{"formula": "Co₃Zn intermetallic", "sg": "P6₃/mmc", "xc": "GGA-PBE", "magnetic moment per formula unit [μB]": 4.69}
{"formula": "lithium zirconium chloride Li₂ZrCl₆", "sg": "R3̄", "xc": "r2SCAN+rVV10", "magnetic moment per formula unit [μB]": 0.00}
{"formula": "Ba₂CrHO₃", "sg": "Immm", "xc": "r²SCAN", "magnetic moment per formula unit [μB]": 0.00}
{"formula": "PuPt₄Ag intermetallic", "sg": "F4̄3m", "xc": "r²SCAN", "magnetic moment per formula unit [μB]": 0.00}
{"formula": "Ir16Si15P", "sg": "Cm", "xc": "r²SCAN", "magnetic moment per formula unit [μB]": 0.00}
{"formula": "Co₅Al₂Cu intermetallic", "sg": "P3m1", "xc": "GGA-PBEsol", "remark": "another spin order may be lower", "magnetic moment per formula unit [μB]": 6.53}
{"formula": "PtCo₂Pd intermetallic", "sg": "P3m1", "xc": "r²SCAN", "remark": "another spin order may be lower", "magnetic moment per formula unit [μB]": 4.48}
{"formula": "cesium cobalt iron oxide CsCo₂FeO₆", "sg": "I4̄2d", "xc": "r2SCAN+U", "magnetic moment per formula unit [μB]": 0.00}
{"formula": "titanium niobium lead boride Ti₃Nb₃Pb₂B", "sg": "P6̄2m", "xc": "GGA-PBEsol", "magnetic moment per formula unit [μB]": 0.00}
{"formula": "AlCHf₂ MAX phase", "sg": "P6₃/mmc", "xc": "GGA-PBEsol", "magnetic moment per formula unit [μB]": 0.00}
{"formula": "hafnium nickel arsenide Hf₃Ni₄As₄", "sg": "Pm", "xc": "r²SCAN", "magnetic moment per formula unit [μB]": 0.00}
{"formula": "TiMnPt₂ intermetallic", "sg": "I4/mmm", "xc": "r²SCAN", "magnetic moment per formula unit [μB]": 0.00}
{"formula": "Sr3LaAl8", "sg": "Pmm2", "xc": "r²SCAN", "remark": "the magnetic order is undecided", "magnetic moment per formula unit [μB]": 0.82}
{"formula": "Sc5Sn3", "sg": "P63/mcm", "xc": "r2SCAN0", "magnetic moment per formula unit [μB]": 0.00}
{"formula": "W3O6(BO3)2", "sg": "P1", "xc": "GGA-PBEsol", "magnetic moment per formula unit [μB]": 0.00}
{"formula": "potassium copper selenide KCu₄Se₄", "sg": "Cmmm", "xc": "r2SCAN+rVV10", "magnetic moment per formula unit [μB]": 0.00}
{"formula": "LaZrIr intermetallic", "sg": "P4/nmm", "xc": "r²SCAN", "magnetic moment per formula unit [μB]": 0.00}
{"formula": "matlockite-type FISr", "xc": "r²SCAN", "magnetic moment per formula unit [μB]": 0.00}
{"formula": "zinc copper manganese oxide ZnCuMn₄O₈", "sg": "F4̄3m", "xc": "GGA-PBEsol", "remark": "another spin order may be lower", "magnetic moment per formula unit [μB]": 9.01}
{"formula": "MnPb₂ intermetallic", "sg": "I4/mcm", "xc": "optB86b-vdW", "magnetic moment per formula unit [μB]": 0.00}
{"formula": "ruthenium tantalum oxide RuTaO₄", "sg": "P2₁/c", "xc": "GGA-PBE", "remark": "another spin order may be lower", "magnetic moment per formula unit [μB]": 0.58}
{"formula": "calcium tantalum nitride CaTaN₂", "sg": "R3̄m", "xc": "r²SCAN", "magnetic moment per formula unit [μB]": 0.00}
{"formula": "Ca₃Li₄N₆Si₂", "sg": "C2/m", "xc": "r²SCAN", "magnetic moment per formula unit [μB]": 0.00}
{"formula": "tantalum vanadium gallium carbide Ta₃V₂Ga₃C", "sg": "P6₃/mcm", "xc": "GGA-PBE", "magnetic moment per formula unit [μB]": 0.00}
{"formula": "Co₅PtAl₆ intermetallic", "sg": "Cmmm", "xc": "r²SCAN", "magnetic moment per formula unit [μB]": 0.14}
{"formula": "tantalum vanadium oxide TaV₃O₈", "sg": "Amm2", "xc": "LDA", "remark": "another spin order may be lower", "magnetic moment per formula unit [μB]": 3.90}
{"formula": "Am₃Mg₂O₁₄Sb₃", "sg": "R3̄m", "xc": "r²SCAN", "magnetic moment per formula unit [μB]": 18.00}
{"formula": "LaMgIn₅ intermetallic", "sg": "P4/mmm", "xc": "r²SCAN", "magnetic moment per formula unit [μB]": 0.00}
{"formula": "Gd3Pd3Cd2Sn", "sg": "Amm2", "xc": "HSE", "remark": "another spin order may be lower", "magnetic moment per formula unit [μB]": 22.43}
{"formula": "barium copper fluoride Ba₂CuF₆", "sg": "Cmce", "xc": "GGA-PBE", "magnetic moment per formula unit [μB]": 1.00}
{"formula": "HgCdO2", "sg": "C2/m", "xc": "HSE06+D3", "magnetic moment per formula unit [μB]": 0.00}
{"formula": "BiS₃SbSe", "sg": "C2/m", "xc": "r2SCAN+rVV10", "magnetic moment per formula unit [μB]": 0.00}